Computed values

Calculations on hexagonal YZr2B6 (space group P6/mmm) with r²SCAN yield a shortest B–B bond length of 1.80 angstrom, a distance between the nearest zirconium and boron atoms of 2.59 angstrom and a distance between the nearest yttrium and boron atoms of 2.62 angstrom.